r²SCAN+D3 run on MgTeO3·6H2O (space group R3, #146) finished: cell volume V (hexagonal axes) = 607.9 Å³, number of formula units Z = 3
r2SCAN meta-GGA run on magnesium mercury zinc selenide (MgHg2Zn3Se6) (space group P3m1, #156) finished: unit cell volume (Z = 1) = 306.0 Å³, volume per atom = 25.50 Å³
r2SCAN meta-GGA run on platinum indium germanide (Pt3In3Ge4) (space group Im-3m, #229) finished: unit cell volume (40 atoms) = 760.4 Å³
DFT-LDA run on InGa5P3As3 (space group Pmm2) finished: cell volume V = 262.8 Å³, number of atoms in the cell = 12